DFT results

At the r2SCAN+D4 level, AuBiF8 (space group P-1, #2) shows a volume of the conventional unit cell (Z = 2) of 323.6 Å³ and a volume per atom of 16.18 Å³.
At the PBE level, MoNb (space group Pm-3m, #221) shows a volume of the conventional unit cell of 33.61 Å³, a number of atoms in the cell of 2 and a volume per atom of 16.81 Å³.
According to PET-OMAD-S (machine-learned potential), Cd3Sn2Se4Te (space group R3m) has a volume of the conventional unit cell (hexagonal axes) of 744.5 Å³ and a number of atoms in the cell of 30.
At the PBEsol level, Cu2Gd (space group Imma, #74) shows a volume of the conventional unit cell of 208.4 Å³, a number of atoms in the cell of 12 and a volume per atom of 17.37 Å³.